Calculated properties

| Crystal | Symmetry | Case | Theory | Result |
|---|---|---|---|---|
| Pt₂RhTi₃ | - | slab cut parallel to the (110) plane, about 8 Å thick ({110} on the underlying tetragonal axes), with Au for the outermost Pt | HISS | D(E) averaged from about 0.2 eV below to about 0.2 eV above EF 0.699 states/eV per atom |
| La₂AsTe | #166 | +1% biaxial strain in the (11-20) plane, other dimensions held | r²SCAN | D(E) averaged from about 0.2 eV below to about 0.2 eV above EF 0.452 states/eV per atom; mean Fermi velocity ⟨vF⟩ 5.239 10⁵ m/s; E(ε) − E(0) 2.870 meV per atom; average in-plane stress (σxx + σyy)/2 (tensile > 0) 1.405 GPa |
| YZrIn | P63/mmc | - | WC | D(E) averaged from about 0.2 eV below to about 0.2 eV above EF 1.471 states/eV per atom |
| InFeMn₆O₂ | #225 | - | GGA-PBEsol | D(E) averaged from about 0.2 eV below to about 0.2 eV above EF 0.673 states/eV per atom; spin polarization around the Fermi energy -25.63 %; Hill-averaged shear modulus GH 48.95 GPa; polycrystalline Young's modulus (Hill) 130.3 GPa; elastic constant C11 185.0 GPa; elastic constant C12 100.8 GPa |